Computed values

r2SCAN with spin–orbit coupling gives monoclinic KSr₂LaSe₄ in P2/m, No. 10 a r2SCAN+SOC band gap of 1.69 eV.
r²SCAN gives tetragonal Pd₃Cu₄Ag in I4/mmm, No. 139 a ħω_p (intraband, unscreened) of 5.62 eV, a localized surface plasmon resonance quality factor −ε_1/ε_2 at 633 nm of 0.57, a solar absorptance at zero transmittance of 34 %, a visible transmittance T_vis at a film thickness of 10 nm of 28 %, a hyperbolic spectral bandwidth Δ(ħω) of 0.00 eV and a mean interband ε″ (800–2500 nm) of 31.
r2SCAN+rVV10 predicts that Pm-3m ThRh3(100) on P4/nmm Ta2Se(001) has an ideal work of separation (W_sep) of 1.71 J m-2, a shortest interatomic distance across the interface of 2.35 angstrom and a work function of ThRh₃ minus that of Ta₂Se of 0.977 eV.
r²SCAN gives LaYAgGa in F-43m a mean La Bader volume of 23.9 Å3, a mean Y Bader volume of 18.3 Å3, a mean Ag Bader volume of 29.1 Å3 and a mean Ga Bader volume of 31.4 Å3.
r²SCAN predicts that orthorhombic HfNiRhIr in Pmmm, No. 47 has a Hf 5d partial density of states at the Fermi level per eV per Hf atom of 0.23, a Ni 3d partial density of states at the Fermi level per eV per Ni atom of 0.80, a Rh 4d partial density of states at the Fermi level per eV per Rh atom of 0.85 and an Ir 5d partial density of states at the Fermi level per eV per Ir atom of 0.86.
r2SCAN+rVV10 predicts that TaNbTe4 in P-6m2 has an absorption cross section per particle volume (C_abs/V) for a small sphere immersed in water, 400 to 700 nm of 6.9 μm²/μm³ and an absorption cross section per particle volume (C_abs/V) for a small sphere immersed in water, 700 to 1350 nm of 3.2 μm²/μm³.
r2SCAN shifted to the HSE06 gap predicts that monoclinic Sr₃AlN₃ in P2₁/c, No. 14 has a n_∞ of 2.31, an ε_∞ of 5.32, a 589 nm refractive index of 2.44, a Δn(λ → ∞) of 0.045, an optical birefringence at 589 nm of 0.072 and an Abbe value of 12.
r²SCAN gives tetragonal MgAu₄ in I4/m, No. 87 a shortest Au–Au bond length of 2.88 angstrom and a nearest-neighbour bond length d(Mg–Au) of 2.90 angstrom.
r2SCAN+rVV10 gives CdSnSbP in I212121 (at 300 K) a κ_L of 5.7 W/(m·K), an isotope-pure lattice thermal conductivity (LTC) of 5.7 W/(m·K), a lattice thermal conductivity at a grain size of 100 nm of 2.4 W/(m·K), a thermal diffusivity α (lattice only) of 4.3 mm²/s, a C_V of 1.32 MJ/(m³ K) and a specific-heat-weighted anharmonic phonon linewidth in percent of frequency of 1.3.
PBEsol+DMFT predicts that W5MoSi2 in P-4m2 has a largest persistent d-electron local moment in the paramagnet of 0.000 μ_B, a largest instantaneous d-shell magnetic moment of 1.717 μ_B and a quasi-particle mass in units of the bare band mass of 1.016.
r²SCAN predicts that tetragonal BaSr₃ in P4/mmm, No. 123 has a mean Ba Bader volume of 54.2 Å3 and a mean Sr Bader volume of 59.0 Å3.
r²SCAN gives hexagonal ScZr₅ in P-62m, No. 189 an elastic constant C11 of 154 GPa, an elastic constant C12 of 50.3 GPa, an elastic constant C13 of 56.4 GPa, an elastic constant C33 of 158 GPa and an elastic constant C44 of 40.2 GPa.
r²SCAN gives monoclinic LiBa₂Fe₂N₃ in C2/c, No. 15 (at 600 K) a phonon frequency at 50% of cumulative κ_lat (grain size 100 nm) of 53 cm-1 and a phonon frequency at 90% of cumulative κ_lat (grain size 100 nm) of 160 cm-1.
r2SCAN+rVV10 predicts that tetragonal TlInSb₂ in I-42d, No. 122 has a calculated band gap E_g of 0.00 eV.
HSE06 gives anti-La2O3-type Mg₃Sb₂ an ε_∞ of 11.6, an index of refraction of 3.40, a birefringence δ of 0.215, an optical reflectivity at photon energies below E_g of 0.298 and an electronic polarizability of 24.1 Å³ per formula unit.
r2SCAN+rVV10 gives rhombohedral HgAsP in R3m, No. 160 a wavenumber shift per unit pressure of the highest-lying mode of 2.6 cm-1/GPa, a −∂ln ν/∂ln V for the topmost phonon mode of 0.15, a γ_min for phonon modes with ω ≥ 50 cm-1 of 0.15 and a B of 24 GPa.